First-principles data

We ran DFT-r2SCAN on WO<sub>2</sub>Cl<sub>2</sub> (Pmn2<sub>1</sub>) and found that its net magnetic moment is 0.00 μB per formula unit.

We ran DFT-r2SCAN on Rh₁₂ZnB₆ (Im-3) and found that its net magnetic moment is 1.74 μB per formula unit.

We ran DFT-r2SCAN on RbZnAuS2 (Cccm) and found that its net magnetic moment is 0.00 μB per formula unit.

When BaW<sub>2</sub>Te<sub>5</sub> (P-1) is calculated with DFT-r2SCAN, the net magnetic moment is 0.00 μB per formula unit.

When CuCdVO<sub>4</sub> (Cmcm) is calculated with PBE+U, the net magnetic moment is 0.00 μB per formula unit.

When LiVB<sub>3</sub> (R-3m) is calculated with DFT-r2SCAN, the net magnetic moment is 0.00 μB per formula unit.

We ran r2SCAN+rVV10 on KGe<sub>5</sub>As<sub>5</sub>P<sub>2</sub> (C2/m) and found that its net magnetic moment is 0.00 μB per formula unit.

When Sr<sub>2</sub>Pr<sub>3</sub>As<sub>4</sub>Br (R-3m) is calculated with r2SCAN+rVV10 (remark: 4f moments left out), the net magnetic moment is 0.00 μB per formula unit.